compound; symmetry; system; method; out-of-plane strain normal to (110) [%]
InGa6P7; I-4m2, no. 119; +2% (110) biaxial strain; hybrid DFT (HSE06); -1.782
Ti4NiAg; P4/mmm, no. 123; -2% (110) biaxial strain; DFT (r2SCAN); 2.282